Computed values

Q: What does r²SCAN give for a (001)-oriented Hf1 In3 Mg2 surface (space group P4/mmm) (remark: on the Mg side of (001), next to Mg)?
A: The barrier to splitting gaseous H2 in r2SCAN is 0.381 eV, the barrier to splitting adsorbed H2 in r2SCAN is 0.48 eV, the transition-state energy for splitting H2 in r2SCAN is 0.38 eV and the energy of H2's fragments side by side in r2SCAN is -0.91 eV.